BaZn (Pm-3m) by r2SCAN → volume at 300 K 34.63 Å³/atom, density at 300 K 4.86 g/cm³, static bulk modulus 23 GPa, bulk modulus at 0 K 22 GPa, bulk modulus at 300 K 21 GPa, heat capacity at constant pressure at 300 K 51.6 J/(mol K)
Cr$_2$TaS$_6$ (C2/m) by r²SCAN+rVV10 → energy above hull 64 meV/atom, cohesive energy 4.76 eV/atom, states at Fermi level 0.30 per eV per atom, unenhanced Sommerfeld coefficient 6.39 mJ/(mol K²), density 4.60 g/cm³, formation energy with spin-orbit coupling -0.952 eV/atom
Ca8AgN4 (I4/m) by r2SCAN → energy above hull 71 meV/atom, cohesive energy 3.74 eV/atom, states at Fermi level 0.24 per eV per atom, unenhanced Sommerfeld coefficient 7.3 mJ/(mol K²), density 2.88 g/cm³
fluorite-type nickel disilicide (NiSi2), +1.2% equibiaxial strain in (111) by PBEsol+DMFT → electronic heat capacity coefficient γ 2.163 mJ/(mol K²)
Ru$_3$Co (P6$_3$/mmc), (0001) face, 4.2 Å thin film by PBEsol+DMFT → electronic heat capacity coefficient γ 21.744 mJ/(mol K²)
Er$_2$Co$_2$Al (Immm) by r2SCAN → energy above hull 5 meV/atom, states at Fermi level 0.72 per eV per atom, unenhanced Sommerfeld coefficient 8.45 mJ/(mol K²), density 8.83 g/cm³, net moment without 4f moments 0.00 μB per formula unit
Sc2InS4 (C2/m) by r²SCAN, quasi-harmonic to first order, at constant pressure, with the electrons' part, if any → heat capacity at constant pressure at 300 K by r2SCAN 158.9 J/(mol K)
U4CoGa12 (Im-3m) by r2SCAN → energy above hull 0.0 meV/atom, cohesive energy 3.98 eV/atom, states at Fermi level 0.27 per eV per atom, unenhanced Sommerfeld coefficient 10.7 mJ/(mol K²), density 9.81 g/cm³, formation energy with spin-orbit coupling -0.407 eV/atom
Y$_3$AgIn$_3$ (C2/m) by r2SCAN → energy above hull 18 meV/atom, cohesive energy 3.76 eV/atom, states at Fermi level 0.59 per eV per atom, unenhanced Sommerfeld coefficient 9.73 mJ/(mol K²), density 6.47 g/cm³
hexagonal C40 titanium disilicide by r²SCAN with the coupling to phonons → Sommerfeld coefficient γ in r2SCAN 3.73 mJ/(mol K²) [measured: TiSi2 (face-centred orthorhombic, Fddd): Sommerfeld coefficient 3.36 mJ/(mol K²) (single crystal, low-temperature heat capacity)]
CoAlO$_3$ (R-3) by r²SCAN+U → vibrational entropy (50 K) 0.5 J/(mol K), vibrational entropy (100 K) 5.5 J/(mol K), vibrational entropy (200 K) 27.5 J/(mol K), vibrational entropy (298 K) 54.0 J/(mol K), vibrational entropy (600 K) 122.0 J/(mol K), vibrational entropy (1000 K) 181.0 J/(mol K)
Pd$_3$Sb$_2$Sn$_3$ (R-3m) by PBEsol+DMFT → electronic heat capacity coefficient γ 8.320 mJ/(mol K²)
BaCoN3 (C2/m) by r2SCAN → vibrational entropy (50 K) 18.5 J/(mol K), vibrational entropy (100 K) 47.5 J/(mol K), vibrational entropy (200 K) 94.0 J/(mol K), vibrational entropy (298 K) 129.0 J/(mol K), vibrational entropy (600 K) 201.5 J/(mol K), vibrational entropy (1000 K) 260.5 J/(mol K)
Zr$_6$IrAs$_2$ (P-62m) by r2SCAN → energy above hull 19 meV/atom, cohesive energy 6.16 eV/atom, states at Fermi level 0.78 per eV per atom, unenhanced Sommerfeld coefficient 16.47 mJ/(mol K²), density 8.18 g/cm³, formation energy with spin-orbit coupling -0.936 eV/atom
potassium ammonozincate (K2Zn(NH2)4) (P-1) by r2SCAN → vibrational entropy (50 K) 28 J/(mol K), vibrational entropy (100 K) 84 J/(mol K), vibrational entropy (200 K) 182 J/(mol K), vibrational entropy (298 K) 261 J/(mol K), vibrational entropy (600 K) 430 J/(mol K), vibrational entropy (1000 K) 576 J/(mol K)
V$_6$Mo$_5$Ir (Immm) by r2SCAN → energy above hull 7 meV/atom, cohesive energy 5.55 eV/atom, states at Fermi level 0.51 per eV per atom, unenhanced Sommerfeld coefficient 14.4 mJ/(mol K²), density 9.56 g/cm³, formation energy with spin-orbit coupling -0.272 eV/atom
ScRhPtSn (I-4m2) by r2SCAN → energy above hull 57 meV/atom, cohesive energy 5.53 eV/atom, states at Fermi level 0.26 per eV per atom, unenhanced Sommerfeld coefficient 2.48 mJ/(mol K²), density 11.36 g/cm³, formation energy with spin-orbit coupling -0.912 eV/atom
VMnFe$_2$ (P4/mmm) by r2SCAN → energy above hull 107 meV/atom, cohesive energy 4.33 eV/atom, states at Fermi level 0.71 per eV per atom, unenhanced Sommerfeld coefficient 6.72 mJ/(mol K²), density 7.40 g/cm³
La$_{15}$Y$_4$In (P4/mmm) by r2SCAN → energy above hull 15 meV/atom, cohesive energy 3.96 eV/atom, states at Fermi level 1.02 per eV per atom, unenhanced Sommerfeld coefficient 48.2 mJ/(mol K²), density 5.86 g/cm³
Ag$_4$AsSe$_4$Cl (I-4), temperature: 600 by self-consistent phonons (a learned potential corrected by r²SCAN, on DFT's structure as the potential relaxed it when warm) → lowest static frequency in the superlattice at 600 K by SCPH in a potential corrected to r2SCAN 15 cm⁻¹, static frequency of the softest mode that doubles the cell at 600 K by SCPH in a potential corrected to r2SCAN 15 cm⁻¹, static frequency of the lowest optical mode at Γ at 600 K by SCPH in a potential corrected to r2SCAN 23 cm⁻¹, anharmonicity σ at 600 K by SCPH in a potential corrected to r2SCAN 0.51, vibrational free energy at 600 K by SCPH in a potential corrected to r2SCAN -228.5 meV per atom, vibrational entropy at 600 K by SCPH in a potential corrected to r2SCAN 617 J/(mol K)
ScCr$_6$Ge$_6$ (Amm2) by r2SCAN → vibrational entropy (50 K) 25 J/(mol K), vibrational entropy (100 K) 110 J/(mol K), vibrational entropy (200 K) 274 J/(mol K), vibrational entropy (298 K) 390 J/(mol K), vibrational entropy (600 K) 607 J/(mol K), vibrational entropy (1000 K) 771 J/(mol K)
LiAlSnS$_4$ (Imma) by a learned potential, harmonic, at constant volume, without any electrons' part, on a structure that the potential relaxed and DFT didn't → harmonic heat capacity at 298 K by a learned potential 150.5 J/(mol K)
Ti$_3$Cu$_2$AgS$_8$ (R-3m) by PBEsol+DMFT → electronic heat capacity coefficient γ 17.28 mJ/(mol K²)
LaMg$_3$Sn$_2$ (C2/m) by r2SCAN → energy above hull 83 meV/atom, cohesive energy 3.02 eV/atom, states at Fermi level 0.46 per eV per atom, unenhanced Sommerfeld coefficient 6.48 mJ/(mol K²), density 4.77 g/cm³, formation energy with spin-orbit coupling -0.424 eV/atom
Fe$_3$Co$_4$Pt$_3$ (P3m1) by PBEsol+DMFT → electronic heat capacity coefficient γ 189.6 mJ/(mol K²)
Ca$_2$RhIn (Cm) by r²SCAN+rVV10 → energy above hull 154 meV/atom, cohesive energy 3.59 eV/atom, states at Fermi level 0.59 per eV per atom, unenhanced Sommerfeld coefficient 5.60 mJ/(mol K²), density 4.70 g/cm³
Ca$_2$MgMnSe$_4$ (P2/m) by r2SCAN → vibrational entropy (50 K) 27.2 J/(mol K), vibrational entropy (100 K) 97.6 J/(mol K), vibrational entropy (200 K) 210.4 J/(mol K), vibrational entropy (298 K) 284.8 J/(mol K), vibrational entropy (600 K) 420.8 J/(mol K), vibrational entropy (1000 K) 521.6 J/(mol K)
Sc$_5$Zn$_2$Sb (I4/mcm) by r2SCAN → energy above hull 15 meV/atom, cohesive energy 3.74 eV/atom, states at Fermi level 0.70 per eV per atom, unenhanced Sommerfeld coefficient 13.28 mJ/(mol K²), density 4.68 g/cm³, formation energy with spin-orbit coupling -0.534 eV/atom
AuNiS2 (C2/c) by PBEsol+DMFT → electronic heat capacity coefficient γ 7.868 mJ/(mol K²)
LiAgVF6 (P312), on the lattice of NaLiVF6 by PBEsol+DMFT → electronic heat capacity coefficient γ 48.231 mJ/(mol K²)
Co$_5$Ir$_7$ (Cmmm) by PBEsol+DMFT → electronic heat capacity coefficient γ 68.98 mJ/(mol K²)
NaMnSb (P4/nmm) by r2SCAN → vibrational entropy (50 K) 14.4 J/(mol K), vibrational entropy (100 K) 43.8 J/(mol K), vibrational entropy (200 K) 87.6 J/(mol K), vibrational entropy (298 K) 115.8 J/(mol K), vibrational entropy (600 K) 167.1 J/(mol K), vibrational entropy (1000 K) 205.2 J/(mol K)